Simulation summary

According to r2SCAN, Cd2Hg3Te5 (space group I-4m2) has a cell volume of 708.1 Å³ and a number of formula units Z of 2.